tetragonal Ca3Al2Si2B12 in I4/mmm; r²SCAN; unit cell volume (Z = 2): 465.1 Å³